DFT results

We ran r2SCAN meta-GGA on CaLaRh₄Sn₂ [P6̄m2] and found that its Re εr at 633 nm wavelength is -4.1 and its ε″(633 nm) is 15.

We ran r2SCAN meta-GGA on ScCu₄Al [F4̄3m] and found that its Re εr at 633 nm wavelength is -22 and its ε″(633 nm) is 25.